## pseudobrookite-type FeTi2O5, 300 K
r2SCAN+U results
cubic-to-harmonic force ratio in percent at classical thermal displacements: 14
percentage contribution of four-phonon processes to the scattering of heat-carrying phonons: 8
wave-like tunneling share of κL in percent: 8

## trigonal CoU2O6 (P321, No. 150), 300 K
r2SCAN+U results
cubic-to-harmonic force ratio in percent at classical thermal displacements: 15
percentage contribution of four-phonon processes to the scattering of heat-carrying phonons: 3
wave-like tunneling share of κL in percent: 12

## monoclinic BiRuTe (P21/c, No. 14), 600 K
r²SCAN results
cubic-to-harmonic force ratio in percent at classical thermal displacements: 19
percentage contribution of four-phonon processes to the scattering of heat-carrying phonons: 4
wave-like tunneling share of κL in percent: 2

## triclinic SrGa2(P2O7)2 (P-1, No. 2), 300 K
r²SCAN results
cubic-to-harmonic force ratio in percent at classical thermal displacements: 13
percentage contribution of four-phonon processes to the scattering of heat-carrying phonons: 11
wave-like tunneling share of κL in percent: 12